First-principles data

Calculations on La3BiS6 (R-3) (at 300 K) with r2SCAN+rVV10 yield a 50% quantile of the κL-weighted phonon frequency distribution of 29 cm⁻¹ and a 90% quantile of the κL-weighted phonon frequency distribution of 92 cm⁻¹.
With r²SCAN, we obtain for Ta₂BiK₃O₉ (P3̄m1) an E_form of -2.36 eV/atom.
Calculations on a fluorine interstitial defect (Fᵢ) in amorphous Te₃₃.₃₃O₆₆.₆₇ (at.%) (mean over sites) with HSE06 (remark: this method missed its lab check; a learned potential made the glass) yield a vertical charge transition level above the VBM, charge 0 to -1 of 2.32 eV and an EC − Et, vertical transition 0 → -1 of 1.60 eV.
Calculations on the (112̄0) surface of fluoborite (Mg₃BO₃F₃) with r²SCAN yield a specific surface energy of 1.07 J/m².
Calculations on a cobalt-on-zirconium substitution (Co_Zr) in monoclinic zirconia with r2SCAN with HSE06 band edges yield a ZPL of the conduction-band-to-defect transition (initial charge state -1) of 2.80 eV, an E_rel (e⁻ capture at q = -1) of 0.83 eV, an average phonon energy ⟨ħω⟩ for electron trapping at a defect of charge -1 of 69 meV, a lower bound on the electron–phonon coupling strength (Huang–Rhys S) for electron capture at defect charge -1 of 12.0, a classical activation energy for non-radiative electron capture by a centre of charge -1 of 1.17 eV and a PL band maximum ħω_max for radiative capture of a CBM electron in charge state -1 of 1.97 eV.
Calculations on a vanadium-on-carbon substitution in 4H-silicon carbide (site 2a at 0 0 0.19) with DD-RSH-CAM yield a (2+/+) double donor level above the valence band of 1.36 eV, a (2+/+) double donor level below the conduction band of 2.00 eV, a (+/0) donor level above the valence band of 2.04 eV and a (+/0) donor level below the conduction band of 1.32 eV. Experiment gives SiC (4H, P63mc) a defect level above the valence band of 1.4 eV (for V, donor) and a defect level below the conduction band of 1.6 eV (single crystal, for V, donor, substitutional V, thermal activation energy, temperature-dependent Hall effect).
With vdW-DF3-opt2, we obtain for SrTe3 (P-421m) (remark: without LO-TO splitting) an ω_max(Γ) of 154 cm⁻¹.
With r2SCAN+SOC, we obtain for electrons in the conduction band of TiRu₂Si (Fm3̄m) (remark: The undoped crystal's own electrons and holes change the coefficient by 10 μV/K or more up to 10¹⁹ per cm³ at 300 K, up to 10²⁰ at 600 K and up to 10²⁰ at 900 K, and the second set's often at heavier doping and lower temperature too. Those values, of which some even have their sign reversed, hang on the gap, and on giving electrons and holes the same relaxation time. HSE06 gives these bands a gap of 0.71 eV) a thermoelectric power (TEP) at 300 K with doping of 1e+18 per cubic centimetre of -5 μV/K, a thermoelectric power (TEP) at 300 K with doping of 1e+19 per cubic centimetre of -222 μV/K, a thermoelectric power (TEP) at 300 K with doping of 1e+20 per cubic centimetre of -117 μV/K and a thermoelectric power (TEP) at 300 K with doping of 1e+21 per cubic centimetre of -28 μV/K.
Calculations on BiLuO₄ (P2₁/c) with r2SCAN+SOC yield a valence-band spin splitting of 0.00 meV, a VB spin-splitting coefficient α of 0.00 eV Å, a spin-splitting energy ΔE (CB) of 0.00 meV and a conduction-band spin-splitting coefficient α of 0.00 eV Å.
With r²SCAN, we obtain for ZnZr₃Hf₂ (P4/mmm) an E_form of -0.07 eV/atom.
With PBEsol, we obtain for V₃CuO₈ (P1̄) a net magnetic moment μ of 0.00 Bohr magnetons per atom.
Calculations on LiHoP4O12 (C2/c) (at 300 K) with r²SCAN yield a median free path ℓ of the phonons that carry heat of 24 nm, a median group velocity of heat-carrying phonons of 3.0 km s⁻¹ and a median heat-carrier lifetime of 8.0 ps.